First-principles data

Calculations on SrAg2GaGe (I4mm) with r2SCAN meta-GGA yield a resistivity × MFP, worst axis of 17.6 ×10⁻¹⁶ Ω m².
Calculations on Ba2ScSnO6 (Fm-3m) with r2SCAN meta-GGA yield a wavelength at the reflectance minimum of 670 nm and a reflectance at the dip of 3 %.
Calculations on Prussian blue analogue K2NiFe(CN)6 with HSE06 hybrid DFT yield a theoretical E_gap of 5.11 eV.
Calculations on Sr4IrPt3Si4 (I-42m) with r2SCAN meta-GGA yield an electronic density of states near the Fermi level (within about 0.4 eV) of 0.472 states/eV per atom.
With r²SCAN+rVV10 with HSE06 band edges, we obtain for AlN (11-20) covered by Cu3Sn (100) (remark: this method failed a lab check: a barrier's change between two metals on one substrate) an n-type Schottky barrier height of 3.17 eV and a p-type Schottky barrier height of 2.47 eV.
With HSE06 hybrid DFT, we obtain for CaRu4As12 (Im-3) a theoretical E_gap of 0.00 eV.
With r²SCAN+rVV10, we obtain for P3121 GaAsO4(01-12) on P21/m TiS3(001) a separation work of 0.26 J/m2, a shortest film–substrate distance of 2.49 angstrom and an interface dipole potential of 1.30 eV.
Calculations on Cu3TaTeSe2S (Cm) with r2SCAN meta-GGA yield a 44 component of the elastic stiffness tensor in Voigt notation of 24.4 GPa, a 55 component of the elastic stiffness tensor in Voigt notation of 22.6 GPa, a 66 component of the elastic stiffness tensor in Voigt notation of 31.1 GPa, a 15 component of the elastic stiffness tensor in Voigt notation of 1.4 GPa, a 25 component of the elastic stiffness tensor in Voigt notation of 3.4 GPa and a 35 component of the elastic stiffness tensor in Voigt notation of 3.7 GPa.
Calculations on InBN2 (R3m) with PET-OMAD-S (machine-learned potential) yield a heat of formation of 0.04 eV/atom.
Calculations on GaP (110) on CuGaS2 (110) with HSE06 hybrid DFT (remark: this method missed its lab check) yield a CBO (GaP relative to CuGaS2) of 0.25 eV.
Calculations on RbSb2O4(PO4) (C2/c) with r2SCAN meta-GGA yield a 44 component of the elastic stiffness tensor in Voigt notation of 59.8 GPa, a 55 component of the elastic stiffness tensor in Voigt notation of 56.8 GPa, a 66 component of the elastic stiffness tensor in Voigt notation of 56.2 GPa, a 15 component of the elastic stiffness tensor in Voigt notation of 13.9 GPa, a 25 component of the elastic stiffness tensor in Voigt notation of 2.0 GPa and a 35 component of the elastic stiffness tensor in Voigt notation of -2.5 GPa.
Calculations on Ga2S2Se (Cc) (-3% equibiaxial strain in (001)) with DFT-LDA yield an E_strain of 12.47 meV per atom and an avg. in-plane stress (+ = tension) of -3.272 GPa.
Calculations on Ba2Sc2O5 (P4/mmm) (at 300 K) with r2SCAN meta-GGA yield a median phonon MFP for thermal transport of 3.5 nm, a median group velocity of heat-carrying phonons of 2.9 km s⁻¹ and a κ-weighted median phonon relaxation time of 1.7 ps.
Calculations on Ti3Se (I-4) with r2SCAN meta-GGA yield a 11 component of the elastic stiffness tensor in Voigt notation of 217 GPa, a 12 component of the elastic stiffness tensor in Voigt notation of 105 GPa, a 13 component of the elastic stiffness tensor in Voigt notation of 82.9 GPa, a 33 component of the elastic stiffness tensor in Voigt notation of 250 GPa, a 44 component of the elastic stiffness tensor in Voigt notation of 54.0 GPa and a 66 component of the elastic stiffness tensor in Voigt notation of 73.4 GPa.
With r2SCAN meta-GGA, we obtain for NbRh2Pd (P4/mmm) a ρ of 11.44 g/cm³, a mean NN distance of 2.733 angstrom, a lattice parameter along the a axis of 3.940 angstrom, a unit-cell parameter c of 3.790 angstrom and an average distance from the Nb site to its 12 nearest neighbors of 2.751 angstrom.
With r2SCAN meta-GGA, we obtain for Ti3Si (Fm-3m) a lattice parameter along the a axis of 6.277 angstrom, a ρ of 4.612 g/cm³ and a mean NN distance of 2.718 angstrom.
With r²SCAN with HSE06 band edges, we obtain for a Se antisite on the Zn site (Se_Zn) in CdZn4Se5 (I-4m2) (Wyck. 4e, frac. coords 0 0 0.2, defect's lowest-energy growth limit) (remark: further charges may be stable) a defect formation energy with E_F halfway between the VBM and CBM of 1.70 eV.
With r²SCAN+rVV10, we obtain for C8H18N4O6 (P21/c) an electron band mass of 5.10 m_e.
Calculations on Sr3Ga3TaSi2O14 (strontium tantalum gallium silicate) (P321) with HSE06 hybrid DFT yield a theoretical E_gap of 5.84 eV.
With r2SCAN meta-GGA, we obtain for SrNi9P5 (P63/mmc) a resistivity × MFP, worst axis of 34.3 ×10⁻¹⁶ Ω m².
Calculations on LiZrPtGa (F-43m) (+1.5% equibiaxial strain in (001)) with DD-PBE0 yield a theoretical minimum direct energy gap of 1.924 eV.
With HSE06 hybrid DFT, we obtain for Mg2GeSiAs4 (I-42m) a theoretical E_gap of 0.52 eV.
With PBEsol, with the gap widened to HSE06's, we obtain for wurtzite BeO (P63mc) an electronic dielectric constant with a scissor shift to the HSE06 band gap of 2.9 and a static relative permittivity ε_r with the bandgap opened to match HSE06 of 6.9.
With r2SCAN meta-GGA, we obtain for BaMg2IrGe (P4/mmm) a magnitude of C_Q(Mg) of 23.6 MHz, a max. NQR freq. (Mg) of 6.84 MHz, an electric field gradient V_zz at Ge of -23.3 ×10²¹ V/m², a (V_xx − V_yy)/V_zz at the Ge site of 0.00, a magnitude of C_Q(Ge) of 111 MHz and a max. NQR freq. (Ge) of 18.4 MHz.